- Eu2GaAl2Ge4 in Cmce: PBE+U volume of the unit cell 766.4 Å³, number of formula units Z 4
- antifluorite lithium telluride: SevenNet-0 (machine-learned potential) volume of the unit cell 275.3 Å³, number of atoms in the cell 12